Simulation summary

Q: What does r2SCAN give for 2H-GaCuO2 (space group P6_3/mmc)?
A: The isotropic average of the static dielectric tensor is 9.5, the average polar optical phonon (POP) energy is 72 meV and the mean phonon frequency is 45 meV.

Task: estimate the r2SCAN result for hexagonal Mo3Zn2O8 (space group P6_3mc).
Answer: isotropic average of the static dielectric tensor 13.4, average polar optical phonon (POP) energy 64 meV and mean phonon frequency 48 meV